Simulation summary

RhSc3O6 (R-3); r²SCAN; elastic modulus c11: 299 GPa; elastic modulus c12: 131 GPa; elastic modulus c13: 158 GPa; elastic modulus c33: 256 GPa; elastic modulus c44: 74.4 GPa; elastic modulus c14: -2.1 GPa
GaRhRuY2 (Imm2); r²SCAN; elastic modulus c44: 16.0 GPa; elastic modulus c55: 48.5 GPa; elastic modulus c66: 39.0 GPa